{"compound": "cubic KCaIrH6", "space_group": "F-43m", "method": "r2SCAN", "first-neighbor distance r(Ir–H) [Å]": 1.67, "first-neighbor distance r(Ca–H) [Å]": 2.67, "first-neighbor distance r(K–H) [Å]": 2.67}